Computed values

| Compound | Space group | Case | Theory | Remark | Energy of defect formation with the Fermi level at the gap centre [eV] |
|---|---|---|---|---|---|
| CaCu2S2 | P-3m1 | S interstitial, at the chemical potential limit most favorable to the defect | r²SCAN with HSE06 band edges | further charges may be stable | 2.83 |
| MgB7 | Imma | Mg monovacancy, site 4e, (x, y, z) = (0, 0.25, 0.63), μ limit with the lowest defect E_form | r²SCAN with HSE06 band edges | - | 0.81 |